crystal & symmetry & functional & plasma frequency (r2SCAN, with any SOC correction) [eV] \\
\hline
TaW3 & Fm-3m & the bands' velocities (r2SCAN, with PBEsol's spin-orbit correction) & 6.60 \\